According to rev-vdW-DF2, W2S3Se (Cm) has a volume of the unit cell of 223.9 Å³ and a number of formula units Z of 2. According to r2SCAN, Heusler MgNi2In has a volume of the unit cell of 228.8 Å³ and a number of formula units Z of 4. According to PBE+D3(BJ), W2Mo2S7Se (Pm) has a volume of the unit cell (12 atoms) of 211.9 Å³. At the rev-vdW-DF2 level, AcAlI (P-3m1) shows a volume of the unit cell (Z = 2) of 213.9 Å³. According to r2SCAN, trivanadium pentoxide (V3O5) (Cmcm) has a volume of the unit cell (32 atoms) of 353.0 Å³. At the r2SCAN+rVV10 level, Ba2AcPb (Fm-3m) shows a volume of the unit cell of 677.3 Å³ and a number of atoms in the cell of 16. At the r2SCAN level, CaAuSb (P6_3mc) shows a volume of the unit cell of 150.4 Å³ and a number of atoms in the cell of 6. At the r2SCAN level, DyAuAl (Pnma) shows a volume of the unit cell (12 atoms) of 246.8 Å³. At the HSE06 level, Sc3AlO6 (Ia-3) shows a volume of the unit cell (Z = 8) of 883.2 Å³. According to N12-SX, MgPt2In (P4/mmm) has a volume of the unit cell of 65.77 Å³ and a number of atoms in the cell of 4. At the r2SCAN level, Mg2Rh2B (Cmmm) shows a volume of the unit cell of 280.4 Å³ and a number of atoms in the cell of 20. At the PET-OMat-S (machine-learned potential) level, FeTi2Si2 (P4/mbm) shows a volume of the unit cell of 139.7 Å³ and a number of formula units Z of 2. According to r2SCAN, TiNb (Pm-3m) has a volume of the unit cell of 35.42 Å³ and a number of formula units Z of 1. At the r2SCAN level, Li5TaO5 (C2/m) shows a volume of the unit cell of 212.7 Å³ and a number of formula units Z of 2. According to HISS, LaNiPdAs2 (I-4m2) has a volume of the unit cell (Z = 2) of 180.6 Å³ and a volume per atom of 18.06 Å³. At the r2SCAN level, Y2PdAg (P4/mmm) shows a volume of the unit cell of 90.44 Å³, a number of formula units Z of 1 and a volume per atom of 22.61 Å³.